Computed values

1. AsBaSr (P2_1/m, No. 11): r²SCAN+rVV10 D(EF) 0.32 per eV per atom
2. Au2RhZn (P4/mmm, No. 123): r2SCAN meta-GGA D(EF) 0.51 per eV per atom
3. AgCu7 (P-1, No. 2): r2SCAN meta-GGA D(EF) 0.28 per eV per atom
4. LaSi2Zn2 (P4/mmm, No. 123): r2SCAN meta-GGA D(EF) 0.28 per eV per atom
5. Ti6Mo2Zn (C2/m): r2SCAN meta-GGA D(EF) 0.86 per eV per atom
6. La3AgGa3 (C2/m): r2SCAN meta-GGA D(EF) 0.52 per eV per atom
7. BaMg2Al (Cmcm): r2SCAN meta-GGA D(EF) 0.60 per eV per atom
8. LaORuSb (P4/nmm, No. 129): r2SCAN meta-GGA D(EF) 0.29 per eV per atom